First-principles data

compound  space group  theory  remark  result
rhombohedral Na3PdSc3O8  No. 166  DFT-r2SCAN  -  E_above_hull 9 meV/atom; E_coh 5.42 eV/atom; density 3.98 g/cm3
monoclinic SrCa2VCl8  No. 10  r2SCAN+U+rVV10  -  E_above_hull 50 meV/atom; density 2.61 g/cm3
monoclinic K3PmAc2S6  No. 12  r2SCAN+rVV10  4f levels left out  E_above_hull 10 meV/atom; density 4.27 g/cm3; ΔHf (incl. SOC) -2.161 eV/atom
monoclinic C4H12N2S2Zn  No. 15  r2SCAN+rVV10  -  E_above_hull 107 meV/atom; E_coh 3.88 eV/atom; density 1.77 g/cm3